| Crystal | Space group | Functional | Remark | Result |
|---|---|---|---|---|
| Cr₂IrMnO₈ | Cmmm, orthorhombic | r2SCAN meta-GGA | - | mean spins with what they induce (Mn) 2.72 μB; mean spins with what they induce (Cr) 1.64 μB |
| Br₃EuK | Cmcm, orthorhombic | r2SCAN+U | - | mean spins with what they induce (Eu) 6.97 μB |
| AlCrS₃ | Cmc2₁, orthorhombic | r2SCAN+rVV10 | - | mean spins with what they induce (Cr) 3 μB |
| Ta₂Ti₂Zn | Fmmm, orthorhombic | r2SCAN meta-GGA | - | mean spins with what they induce (Ti) 0.78 μB |
| Rb2NaCu2Br6 | C2/m | r2SCAN meta-GGA | - | mean spins with what they induce (Cu) 0.50 μB |
| B₂C₈CuN₈ | C2/m, monoclinic | r2SCAN+rVV10 | - | mean spins with what they induce (Cu) 1 μB |
| RbAgMnSe2 | Cmme | r2SCAN meta-GGA | - | mean spins with what they induce (Mn) 4.8 μB |
| double perovskite Ca₂FeO₆Os | P2₁/c, monoclinic | r2SCAN+U | - | mean spins with what they induce (Fe) 5 μB; mean spins with what they induce (Os) 3 μB |
| BaF₆Fe | R3̄m, rhombohedral | r2SCAN meta-GGA | - | mean spins with what they induce (Fe) 3.98 μB |
| CrF₆W | R3̄, rhombohedral | r2SCAN+U | - | mean spins with what they induce (Cr) 3 μB; mean spins with what they induce (W) 3 μB |
| Zr2Co2Zn | Immm | r2SCAN meta-GGA | - | mean spins with what they induce (Co) 0.52 μB |
| NiPtRh₂ | P4mm, tetragonal | r2SCAN meta-GGA | - | mean spins with what they induce (Ni) 0.81 μB; mean spins with what they induce (Pt) 0.22 μB |
| Co₂Ge₃Sc₃ | Cmcm, orthorhombic | r2SCAN meta-GGA | - | mean spins with what they induce (Co) 0.86 μB |
| Ag₂GeNiS₄ | P1, triclinic | r2SCAN meta-GGA | - | mean spins with what they induce (Ni) 2 μB |
| Ge₂O₇SrV | C2, monoclinic | r2SCAN+U | - | mean spins with what they induce (V) 1 μB |
| Ca₄CoO₆ | R3̄c, rhombohedral | r2SCAN+U | - | mean spins with what they induce (Co) 1 μB |
| Al₄FeY | Pmma, orthorhombic | r2SCAN meta-GGA | The state that began with all its spins parallel has moments of quite other sizes, and lies 33 meV per spin above this order in r2SCAN, which is far less than in the model. So its spins don't follow the model, and none of these values can be relied on | mean spins with what they induce (Fe) 0.86 μB |
| Ni₃O₁₂SrTi₄ | Im3̄, cubic | r2SCAN+U | - | mean spins with what they induce (Ni) 2 μB |
| Rh₂SrV | P4/mmm, tetragonal | r2SCAN meta-GGA | - | mean spins with what they induce (V) 0.73 μB |
| Co₃CrO₈ | Cc, monoclinic | r2SCAN meta-GGA | - | mean spins with what they induce (Cr) 1.19 μB |
| Gd₂(C₂O₄)(HPO₃)₂·4H₂O | P1̄, triclinic | r2SCAN meta-GGA | - | mean spins with what they induce (Gd) 7 μB |
| CuZnGe2O6 | C2/c | r2SCAN+U | - | mean spins with what they induce (Cu) 1 μB |
| cubic antiperovskite CuNNi₃ | - | r2SCAN meta-GGA | - | mean spins with what they induce (Ni) 0.34 μB |
| NiO₆SbSr₂ | I4/m, tetragonal | r2SCAN+U | - | mean spins with what they induce (Ni) 1 μB |